Formula	Symmetry	Functional	Result
InCdTiCl6	P312	GGA-PBEsol	conventional cell volume (Z = 1) 248.9 Å³
CaMgAg6	P4/mmm, No. 123	r²SCAN	unit cell volume (8 atoms) 151.4 Å³; volume per atom 18.92 Å³
CuZnIn2	P63/mmc, No. 194	HSE	cell volume V 162.9 Å³; number of formula units Z 2
TiW3	Fm-3m, No. 225	r²SCAN	unit cell volume 252.3 Å³; number of formula units Z 4
NiBi	Cmcm, No. 63	GGA-PBEsol	unit cell volume (8 atoms) 146.1 Å³
MgBiSbF12	P1, No. 1	r2SCAN+D3(BJ)	unit cell volume (15 atoms) 198.7 Å³
LaAl4AgS8	R3m, No. 160	HSE	volume of the unit cell (hexagonal axes) 859.8 Å³; number of atoms in the cell 42
Sc4SbTe4	C2/m, No. 12	PET-OMat-S (machine-learned potential)	volume of the unit cell (18 atoms) 505.0 Å³
TaSi	I41md, No. 109	TM	cell volume V (8 atoms) 133.4 Å³; volume per atom 16.67 Å³
La2YB3N6	P-1	r2SCAN+rVV10	conventional cell volume 287.3 Å³; number of formula units Z 2
VO2(M1)	-	r2SCAN+U+rVV10	conventional cell volume 117.7 Å³; number of atoms in the cell 12; volume per atom 9.810 Å³
SnC	Cm, No. 8	PET-OMat-S (machine-learned potential)	unit cell volume 227.9 Å³; number of formula units Z 6
Ta4Re3	I4/mmm, No. 139	PET-OMat-S (machine-learned potential)	unit-cell volume 233.7 Å³; number of formula units Z 2
FePt3	P4/mmm, No. 123	EAM (force field)	volume of the conventional unit cell 55.68 Å³; number of atoms in the cell 4
CuAuAl2Se4	I-4, No. 82	GGA-PBEsol	unit-cell volume (Z = 2) 360.8 Å³; volume per atom 22.55 Å³
Al4Zr2C5	R-3m, No. 166	GGA-PBEsol	volume of the unit cell (hexagonal axes, 33 atoms) 392.7 Å³